First-principles data

Q: What does rVV10 give for a 2D form of ZrSnTe$_4$ [P2/m] (2 layers)?
A: The cleavage energy is 0.43 J/m².

Q: What does HSE06+D3 give for a 2D form of ZnPS$_3$ [P$\bar{1}$] (2 layers)?
A: The cleavage energy is 0.22 J/m².

Q: What does rVV10 give for a 2D form of HfZrS$_3$Se [C2/m] (2 layers)?
A: The cleavage energy is 0.39 J/m².

Q: What does rVV10 give for a 2D form of TaMoS$_4$ [Pmma] (1 layer)?
A: The cleavage energy is 0.47 J/m².

Q: What does r²SCAN+D3(BJ) give for a 2D form of ZrPt$_2$S$_6$ [C2/m] (2 layers)?
A: The cleavage energy is 0.40 J/m².

Q: What does r²SCAN+rVV10 give for a 2D form of Sb$_2$CrS$_6$ [C2/m] (1 layer)?
A: The cleavage energy is 0.29 J/m².

Q: What does rVV10 give for a 2D form of InSe$_3$ [P1] (1 layer)?
A: The cleavage energy is 0.37 J/m².

Q: What does HSE06+D3 give for a sheet of Hf3TiSe8 [R-3m] (2 layers)?
A: The cleavage energy is 0.25 J/m².

Task: estimate the r²SCAN+D3(BJ) result for a sheet of ScAgP2Se6 [P-31c] (4 layers).
Answer: cleavage energy 0.32 J/m²

Q: What does r²SCAN+D3(BJ)-ATM give for a 2D form of Sc$_2$O$_2$ClBr [Pmm2] (3 layers)?
A: The cleavage energy is 0.19 J/m².

Q: What does HSE06+D3 give for a 2D form of Hf$_2$TiS$_5$Se [Cm] (2 layers)?
A: The cleavage energy is 0.27 J/m².

Task: estimate the rVV10 result for a 2D form of Hf$_2$VSnS$_8$ [P2/m] (2 layers).
Answer: cleavage energy 0.39 J/m²